Task: estimate the DFT-HSE06 result for BiMg2O2(AsO4) in Cmcm.
Answer: high-frequency relative permittivity 3.31, refraction index 1.82, refractive index anisotropy (Δn) 0.130, reflectivity below the band gap 0.084 and electronic polarizability αe 13.6 Å³ per formula unit

Q: What does r2SCAN and r2SCAN+rVV10 give for W3Se4S2 in P-6m2?
A: The high-frequency relative permittivity is 10.9, the ionic dielectric constant is 0.09, the refraction index is 3.30, the refractive index anisotropy (Δn) is 1.404, the reflectivity below the band gap is 0.287 and the electronic polarizability αe is 33.6 Å³ per formula unit.

Task: estimate the DFT-r2SCAN result for Ba3P3N7 in P2/c.
Answer: high-frequency relative permittivity 4.60, ionic dielectric constant 8.49, refraction index 2.15, refractive index anisotropy (Δn) 0.079, reflectivity below the band gap 0.133 and electronic polarizability αe 25.5 Å³ per formula unit

Task: estimate the r2SCAN and r2SCAN+rVV10 result for MgHgSe2 in Cm.
Answer: high-frequency relative permittivity 6.66, ionic dielectric constant 5.99, refraction index 2.58, refractive index anisotropy (Δn) 0.104, reflectivity below the band gap 0.195 and electronic polarizability αe 17.1 Å³ per formula unit

Task: estimate the r2SCAN and r2SCAN+rVV10 result for AgIn4AlSe8 in P-42m.
Answer: high-frequency relative permittivity 6.91, ionic dielectric constant 3.71, refraction index 2.63, refractive index anisotropy (Δn) 0.012, reflectivity below the band gap 0.201 and electronic polarizability αe 61.3 Å³ per formula unit

Task: estimate the PBEsol+U, on the structure from r2SCAN result for Ag2MnGeSe4 in I-4.
Answer: high-frequency relative permittivity 9.69

Q: What does DFT-HSE06 give for Ba5P4 in Pnma?
A: The high-frequency relative permittivity is 7.78, the refraction index is 2.79, the refractive index anisotropy (Δn) is 0.042, the reflectivity below the band gap is 0.223 and the electronic polarizability αe is 48.0 Å³ per formula unit.

Task: estimate the DFT-HSE06 result for OsGa2 in Fddd.
Answer: high-frequency relative permittivity 19.9, refraction index 4.46, refractive index anisotropy (Δn) 0.497, reflectivity below the band gap 0.402 and electronic polarizability αe 8.73 Å³ per formula unit